First-principles data

[PET-OMat-S (machine-learned potential)] HoSeH [P-6m2] (remark: not the ground state): volume of the conventional unit cell (3 atoms) = 49.40 Å³
[r²SCAN] HfTaSi [P-62m]: unit cell volume = 157.3 Å³, number of formula units Z = 3
[r²SCAN] GaIn4N5 [Imm2]: unit cell volume = 293.6 Å³, number of atoms in the cell = 20
[HSE] ZnSiO3 [Pnma]: conventional cell volume (20 atoms) = 164.6 Å³
[r²SCAN] NaRhS2 [P-3m1]: conventional cell volume (Z = 1) = 71.12 Å³
[r²SCAN] NaO2Cl [C2/c]: unit cell volume (Z = 4) = 232.3 Å³
[PBEsol+U] zircon-type YVO4: unit-cell volume = 317.8 Å³, number of formula units Z = 4
[r2SCAN+rVV10] SbAsSe3 [P21/c]: cell volume V (20 atoms) = 552.2 Å³
[LDA] ScGaN2 [P3m1]: cell volume = 50.03 Å³, number of formula units Z = 1, volume per atom = 12.51 Å³
[GGA-PBEsol] Al3N2As [P3m1]: cell volume = 82.32 Å³, number of formula units Z = 1
[MACE-MPA-0+D3(BJ) (machine-learned potential)] SnSiO4 [Imm2]: volume of the unit cell (24 atoms) = 492.2 Å³, volume per atom = 20.51 Å³
[GGA-PBEsol] ZrNb2WN4 [P3m1]: conventional cell volume = 84.78 Å³, number of formula units Z = 1, volume per atom = 10.60 Å³
[r²SCAN] YInSe2 [R-3m]: cell volume V (hexagonal axes) = 343.3 Å³, number of formula units Z = 3
[r²SCAN] Rb3AgSe2 [R-3c]: volume of the unit cell (hexagonal axes, 36 atoms) = 1430 Å³, volume per atom = 39.72 Å³
[GGA-PBEsol] WAlB [Cmcm]: cell volume V = 137.8 Å³, number of formula units Z = 4
[HSE] LiTaO3 [Pnma]: cell volume (Z = 4) = 207.0 Å³